Formula, Symmetry, Case, Functional, Result
TaSe3(10-1) (P21/m) on a LaSb5O12(10-11) (R-3m) substrate, -, -, r2SCAN+rVV10, shortest distance across 1.71 Å; interface dipole -1.66 eV
Fe3Sb, P63/mmc, "double counting: fixed, kelvin: 600", "r2SCAN+DMFT at 600 K with a fixed double counting, paramagnetic", paramagnet's gap by DMFT 0.0 eV; paramagnet's largest lasting local moment along one axis by DMFT 1.84 μB; largest instantaneous local moment along one axis by DMFT 2.36 μB
AlSn2Y5, I4/mcm, -, r2SCAN, net moment 0.0 μB/atom
EuGeO6Ru, P312, -, r2SCAN, distance to the next valence band of its spin 0.01 eV
AsBiC2Hf4, P-6m2, -, r2SCAN, states at the Fermi level 0.39 per eV per atom
AlGaLi2S5Zn, C222, P(S) center, "the study of a defect (r2SCAN+rVV10, against HSE06's band edges)", "defect's formation energy in mid-gap, under the growth that favours it 1.22 eV"
C12H8N2O7S, Cc, -, r2SCAN+rVV10, mean electron mass 9.80 m_e
CaGaSc, Pnma, -, HSE06, calculated band gap 0.4 eV